Simulation summary

1. ScNiCu2 [R-3m]: DFT (r2SCAN) magnetic moment 0.00 μB per formula unit
2. Ca<sub>3</sub>Tl<sub>5</sub> [#63]: r2SCAN+rVV10 magnetic moment per formula unit 0.00 μB
3. Mn6Pt2N [P4/mmm]: DFT (PBE) total spin moment 0.00 μB/formula unit
4. Fe<sub>2</sub>RhPt [#139]: DFT (r2SCAN) magnetic moment 0.00 μB/formula unit
5. Mn5Fe4Rh [P4/mmm]: DFT (LDA) (remark: another spin order may be lower) total magnetic moment per formula unit 15.39 μB
6. NdGa<sub>2</sub>Sb [#123]: DFT (r2SCAN) (remark: another spin order may be lower) magnetic moment 3.23 μB per formula unit
7. MnPdO<sub>4</sub> [#14]: r2SCAN+U total magnetic moment 0.00 μB/formula unit
8. natalyite (NaVSi<sub>2</sub>O<sub>6</sub>): MS2 magnetic moment 2.0 μB per formula unit
9. GaOF [#92]: optB86b-vdW total magnetic moment 0.00 μB/formula unit
10. MnGeS<sub>2</sub> [#12]: LDA (VWN)+U total spin moment per formula unit 0.00 μB
11. Mn<sub>2</sub>Rh<sub>3</sub>Bi [#164]: AM05 net magnetic moment 9.18 μB per formula unit
12. LiInHfZrS<sub>6</sub> [#15]: r2SCAN+rVV10 magnetic moment per formula unit 0.00 μB
13. half-Heusler NbRhSn: DFT (PBE) total magnetic moment per formula unit 0.00 μB
14. HfTe<sub>4</sub>Cl<sub>6</sub> [#2]: r2SCAN+D4 total magnetic moment per formula unit 0.00 μB
15. Co<sub>6</sub>Fe<sub>3</sub>Al<sub>2</sub>In [#71]: hybrid DFT (HSE06) (remark: another spin order may be lower) net magnetic moment 17.70 μB per formula unit
16. Rb<sub>3</sub>CoO<sub>3</sub>(O<sub>2</sub>) [#11]: r2SCAN+U total magnetic moment per formula unit 0.00 μB
17. Sb<sub>2</sub>Se<sub>2</sub>S [#166]: r2SCAN+D4 magnetic moment 0.00 μB per formula unit
18. ZnBe<sub>2</sub>N<sub>2</sub> [#186]: DFT (r2SCAN) total spin moment 0.00 μB per formula unit
19. BaAu2SnS4 [C2221]: r2SCAN+rVV10 magnetic moment 0.00 μB per formula unit
20. PmPtBi [#216]: DFT (r2SCAN) (remark: 4f moments left out) magnetic moment per formula unit 0.00 μB
21. Pb<sub>2</sub>BiTe<sub>2</sub>Se<sub>2</sub> [#12]: r2SCAN+rVV10 magnetic moment per formula unit 0.00 μB
22. Sc<sub>4</sub>CoRh<sub>2</sub>Zn [#166]: DFT (r2SCAN) total spin moment 0.00 μB/formula unit
23. Cs<sub>2</sub>SnSeS<sub>2</sub> [#12]: r2SCAN+rVV10 total magnetic moment 0.00 μB/formula unit
24. Sc<sub>3</sub>Cd<sub>3</sub>CN [#156]: r2SCAN+rVV10 total magnetic moment per formula unit 0.00 μB